Calculated properties

| formula | symmetry | case | functional | surface energy γ̄ (mean of top and bottom surfaces) [J m-2] | mean direction-averaged surface stress (tensile positive) [N/m] |
|---|---|---|---|---|---|
| tetragonal Ag3Hg2In3Te8(110) surface | #81 | AgHg2InTe4-terminated, with Ag2In2Te4 beneath and, on the other side, Ag2In2Te4-terminated, with AgHg2InTe4 beneath | r²SCAN+rVV10 | 0.36 | 0.5 |